Computed values

According to r2SCAN+rVV10, orthorhombic InRbCs2Cl6 in Pmmn, No. 59 has a field gradient Vzz (Cs) of 3.02 ×10²¹ V/m², a field gradient's asymmetry (Cs) of 0.40, a quadrupole coupling size (Cs) of 0.251 MHz, a highest NQR line (Cs) of 0.053 MHz, a field gradient Vzz (Rb) of -1.79 ×10²¹ V/m² and a field gradient's asymmetry (Rb) of 0.99.